When Ho2Te5O13 (No. 2) is calculated with r2SCAN+rVV10, the electron effective mass m* (in-plane) is 1.5 m₀, the electron effective mass mn* (density of states) is 1.3 m₀, the effective density of states for electrons at room temperature is 3.7e+19 cm^-3, the splitting between the lowest and second-lowest conduction bands is 0.17 eV, the hole effective mass is 2.4 m₀ and the hole effective mass parallel to the layers is 3.0 m₀. When GaTeF (Pnnm) is calculated with r2SCAN+rVV10, the electron effective mass m* (in-plane) is 0.30 m₀, the electron effective mass mn* (density of states) is 1.3 m₀, the effective density of states for electrons at room temperature is 3.5e+19 cm^-3, the splitting between the lowest and second-lowest conduction bands is 0.00 eV, the hole effective mass is 0.93 m₀ and the hole effective mass parallel to the layers is 0.99 m₀. We ran r2SCAN+rVV10 on C12H14CaN8 (No. 14) and found that its electron effective mass m* (in-plane) is 4.5 m₀, its electron effective mass mn* (density of states) is 5.6 m₀, its effective density of states for electrons at room temperature is 3.3e+20 cm^-3, its splitting between the lowest and second-lowest conduction bands is 0.00 eV, its hole effective mass is 6.7 m₀ and its hole effective mass parallel to the layers is 4.8 m₀. When TlPuBr4 (C2/m) is calculated with r2SCAN+rVV10, the electron effective mass m* (in-plane) is 5.1 m₀, the electron effective mass mn* (density of states) is 8.2 m₀, the effective density of states for electrons at room temperature is 5.9e+20 cm^-3, the separation between the lowest conduction band and the next one of the same spin is 0.24 eV, the energy distance to the bottom of the conduction band of opposite spin is 1.67 eV and the hole effective mass is 50 m₀. We ran r2SCAN+rVV10 on CdPoI (No. 12) and found that its electron effective mass m* (in-plane) is 0.23 m₀, its electron effective mass mn* (density of states) is 0.36 m₀, its effective density of states for electrons at room temperature is 5.4e+18 cm^-3, its splitting between the lowest and second-lowest conduction bands is 1.18 eV, its hole effective mass is 0.42 m₀ and its hole effective mass parallel to the layers is 0.32 m₀. We ran r2SCAN+U+rVV10 on FeSn2B2O6 (No. 12) and found that its electron effective mass m* (in-plane) is 0.37 m₀, its electron effective mass mn* (density of states) is 0.57 m₀, its effective density of states for electrons at room temperature is 1.1e+19 cm^-3, its separation between the lowest conduction band and the next one of the same spin is 1.48 eV, its hole effective mass is 25 m₀ and its hole effective mass parallel to the layers is 23 m₀. We ran r2SCAN+rVV10 on C10H12AgF3N2O2 (No. 2) and found that its electron effective mass m* (in-plane) is 11 m₀, its electron effective mass mn* (density of states) is 7.1 m₀, its effective density of states for electrons at room temperature is 4.7e+20 cm^-3, its splitting between the lowest and second-lowest conduction bands is 0.16 eV, its hole effective mass is 3.5 m₀ and its hole effective mass parallel to the layers is 2.3 m₀. We ran r2SCAN+U+rVV10 on monoclinic MnSO3·3H2O and found that its electron effective mass m* (in-plane) is 9.2 m₀, its electron effective mass mn* (density of states) is 7.6 m₀, its effective density of states for electrons at room temperature is 5.3e+20 cm^-3, its separation between the lowest conduction band and the next one of the same spin is 0.00 eV, its hole effective mass is 19 m₀ and its hole effective mass parallel to the layers is 14 m₀. When the sodium yttrium iodide NaYI4 (No. 10) is calculated with r2SCAN+rVV10, the electron effective mass m* (in-plane) is 0.69 m₀, the electron effective mass mn* (density of states) is 3.4 m₀, the effective density of states for electrons at room temperature is 1.6e+20 cm^-3, the splitting between the lowest and second-lowest conduction bands is 1.12 eV, the hole effective mass is 1.4 m₀ and the hole effective mass parallel to the layers is 1.4 m₀. When the tin telluride Sn2Te5 (No. 12) is calculated with r2SCAN+rVV10, the electron effective mass m* (in-plane) is 0.30 m₀, the electron effective mass mn* (density of states) is 0.20 m₀, the effective density of states for electrons at room temperature is 2.3e+18 cm^-3, the splitting between the lowest and second-lowest conduction bands is 0.68 eV, the hole effective mass is 0.11 m₀ and the hole effective mass parallel to the layers is 0.17 m₀. When LiGaN4H8 (No. 14) is calculated with r2SCAN+rVV10, the electron effective mass m* (in-plane) is 0.46 m₀, the electron effective mass mn* (density of states) is 0.46 m₀, the effective density of states for electrons at room temperature is 7.9e+18 cm^-3, the splitting between the lowest and second-lowest conduction bands is 0.90 eV, the hole effective mass is 3.0 m₀ and the hole effective mass parallel to the layers is 2.0 m₀. When AgZnBr3 (C2/m) is calculated with r2SCAN+rVV10, the electron effective mass m* (in-plane) is 0.31 m₀, the electron effective mass mn* (density of states) is 0.29 m₀, the effective density of states for electrons at room temperature is 4e+18 cm^-3, the splitting between the lowest and second-lowest conduction bands is 1.31 eV, the hole effective mass is 1.8 m₀ and the hole effective mass parallel to the layers is 1.2 m₀. We ran r2SCAN+rVV10 on SnGeO3 (P21/c) and found that its electron effective mass m* (in-plane) is 0.64 m₀, its electron effective mass mn* (density of states) is 0.60 m₀, its effective density of states for electrons at room temperature is 1.2e+19 cm^-3, its splitting between the lowest and second-lowest conduction bands is 0.40 eV, its hole effective mass is 1.4 m₀ and its hole effective mass parallel to the layers is 1.1 m₀. We ran r2SCAN+rVV10 on NaH4I (No. 71) and found that its electron effective mass m* (in-plane) is 0.64 m₀, its electron effective mass mn* (density of states) is 1.2 m₀, its effective density of states for electrons at room temperature is 3.1e+19 cm^-3, its splitting between the lowest and second-lowest conduction bands is 0.55 eV, its hole effective mass is 1.1 m₀ and its hole effective mass parallel to the layers is 0.74 m₀. In the lab, Bi2Te3 (R-3m) shows a hole mass of 0.2 m_e (300 K). When the bismuth telluride Bi2Te3 (No. 12) is calculated with r2SCAN+rVV10, the electron effective mass m* (in-plane) is 0.21 m₀, the electron effective mass mn* (density of states) is 0.46 m₀, the effective density of states for electrons at room temperature is 7.7e+18 cm^-3, the splitting between the lowest and second-lowest conduction bands is 0.55 eV, the hole effective mass is 0.39 m₀ and the hole effective mass parallel to the layers is 0.33 m₀. We ran r2SCAN+U+rVV10 on MnIF (No. 14) and found that its electron effective mass m* (in-plane) is 5.2 m₀, its electron effective mass mn* (density of states) is 8.8 m₀, its effective density of states for electrons at room temperature is 6.5e+20 cm^-3, its separation between the lowest conduction band and the next one of the same spin is 0.00 eV, its hole effective mass is 7.4 m₀ and its hole effective mass parallel to the layers is 5.5 m₀.